DFT results

Crystal; Space group; Theory; Result
AuGe5Se4; I4/mmm; r2SCAN; cell volume V (Z = 2) 426.0 Å³
TaW2CN2; Amm2; PBEsol; "cell volume V 124.2 Å³; number of formula units Z 2; volume per atom 10.35 Å³"